Computed values

Calculations on Zn3CdHgSeTe4 (Pm) ([010] axis strained uniaxially by +1.5%) with SevenNet-l3i5 (machine-learned potential) yield a volume of 31.3 Å^3/atom.
Calculations on a Cl dopant on an O site in cubic ZnO2 with r²SCAN with HSE06 band edges yield a full width at half maximum of the emission band at room temperature for electron capture at charge 0 of 0.70 eV.
With r²SCAN shifted to the HSE06 gap, we obtain for AuGaS2 (I-42d) a calculated excess of the optical onset over the energy gap of 0.07 eV, a direct absorption onset at α = 10 μm⁻¹ of 2.61 eV, a linear absorption coefficient (direct transitions, 589 nm) of 6.6 per μm and an ideal solar cell efficiency for a 0.5 μm thick absorber with direct absorption only of 28.7 %.
With r²SCAN+rVV10, we obtain for Cd3TeSe2 (Fdd2) an electron density-of-states effective mass of 0.094 m₀, an effective density of states in the conduction band at room temperature of 7.2e+17 cm⁻³, an energy separation to the next conduction band of 1.76 eV, an effective mass (holes) of 0.73 m₀, a hole density-of-states effective mass of 1.3 m₀ and an effective valence band density of states (300 K) of 3.6e+19 cm⁻³.
Calculations on PdAgAu6 (P4/mmm) with DFT (r2SCAN) yield a volume-normalized absorption cross section of a small nanosphere in water (400–700 nm) of 27 μm²/μm³ and a volume-normalized absorption cross section of a small nanosphere in water (700–1350 nm) of 3.6 μm²/μm³.
With PBEsol+D4, we obtain for Hg3Ga3Te2SeI3 (P31m) a Voigt–Reuss–Hill shear modulus of 14.41 GPa, an E_VRH of 36.64 GPa, a maximum phonon frequency at Γ (simulation cell) of 256.3 cm^-1, a ΔH_mix relative to HgGaTeI (P3m1) and HgGaSeI (P3m1) of -0.421 meV per atom and a Poisson's ratio from the Hill-averaged bulk and shear moduli of 0.271.
With r²SCAN+U, we obtain for MnCr(PO4)2 (P2_1/m) (absolute temperature 300 K) a median mean free path of heat-carrying phonons of 61 nm, a median group speed of heat-conducting phonon modes of 3.8 km s⁻¹ and a median τph (heat carriers) of 15 ps.
With DFT (r2SCAN), we obtain for P substituting for As (next to 1 Ga and 3 In) in In5GaN4As2 (P1) (1 in 4) a D(E) averaged from about 0.4 eV below to about 0.4 eV above EF of 0.057 states/eV per atom.
Calculations on Co substituting for Ni (12-fold site) in Ni5InP (P4/mmm) (1 in 20) with vdW-DF-cx (remark: doubtful: it includes the strain energy of another functional's geometry) yield an energy of substitution of 0.62 eV.
With DFT (r2SCAN), we obtain for Cu9Ag (Cmmm) a ρλ product along the least favorable axis of 7.81 ×10⁻¹⁶ Ω m².
With hybrid DFT (HSE06), we obtain for a Hf dopant on a Ge site in α-GeTe (remark: further charges may be stable) a transition level ε(2+/+) measured from the VBM of 0.73 eV, a transition level ε(2+/+) measured down from the CBM of 0.00 eV, a transition level ε(+/0) measured from the VBM of 0.73 eV and a donor ionization energy (+/0) of 0.00 eV.
With r²SCAN+rVV10, we obtain for MgTi2O5(110)/SrCO3(101) a work of interfacial separation of 0.77 J m⁻², a minimum atom–atom distance between film and substrate of 1.99 Å and an interface dipole potential step ΔV of 0.20 eV.
With DFT (r2SCAN), we obtain for Ba3Mo2As4 (Cmmm) a volume of 29.4 Å^3/atom.
With DFT (r2SCAN), we obtain for Pt impurity at the Ti site of the TiN(001)/InP(001) heterointerface (0.72×10¹⁴/cm²) (remark: the Fermi level reaches a band edge; an idealized interface; this method failed its lab check on Si and Ge) a ΔφBn, doped minus clean interface of -0.13 eV.
With r²SCAN with HSE06 band edges, we obtain for a Li dopant on a Zn site in Ba3ZnPtO6 (R-3c) (optimal growth conditions for forming the defect) an energy of formation for net charge 0 with the electron chemical potential at the VBM of 0.03 eV and an energy of formation for net charge -1 with the electron chemical potential at the VBM of 1.02 eV.
Calculations on SrGeF4 (P4/nmm) with r²SCAN+rVV10 yield an E_above_hull of 86 meV per atom, a cohesive energy of 4.83 eV/atom and a calculated density of 4.65 g/cm3.